Computed values

According to r2SCAN+rVV10, anatase-structured TiO2(001) with a TiN(001) overlayer (remark: this method failed a lab check: a work of adhesion's change between two substrates) has a work of separation of 1.45 J/m2, a work of adhesion (limited to the metal's work of cohesion) of 1.45 J/m2 and a contact angle (CA) of 101 °.
At the r2SCAN+rVV10 level, Pd3B(001) on top of Sb2S3(100) (remark: this method failed a lab check: work of separation) shows a work of separation of 0.99 J/m2.
According to r2SCAN+rVV10, Ca4As2O(001) on top of HfSiO4(110) has a work of separation of 0.54 J/m2, a minimum distance across the interface d_min of 2.36 Å and an interfacial dipole of -0.14 eV.
At the r2SCAN+rVV10 level, P63/mmc SrIn2P2(0001) on P63mc CdS(0001)B, fit 3 shows a work of separation of 1.26 J/m2, a minimum distance across the interface d_min of 2.45 Å and an interfacial dipole of -1.43 eV.
According to r2SCAN+rVV10, Fm-3m Na2O(110) on F-43m ZnSe(110) has a work of separation of 1.36 J/m2, a minimum distance across the interface d_min of 1.97 Å and an interfacial dipole of -3.25 eV.
At the r2SCAN+rVV10 level, Pnma Sb2Se3(100) on P-3m1 CaZn2P2(10-11) shows a work of separation of 0.37 J/m2, a minimum distance across the interface d_min of 2.52 Å and an interfacial dipole of 0.04 eV.
At the r2SCAN+rVV10 level, Pm-3m ScPt3(111) on Fddd TiSi2(010) shows a work of separation of 3.93 J/m2, a minimum distance across the interface d_min of 2.30 Å and a work function of ScPt3 minus that of TiSi2 of 0.591 eV.
At the r2SCAN+rVV10 level, Cmc21 Ge2ON2(110) on P63/mmc MoS2(0001) shows a work of separation of 0.333 J/m2, a minimum distance across the interface d_min of 2.70 Å and an interfacial dipole of 0.666 eV.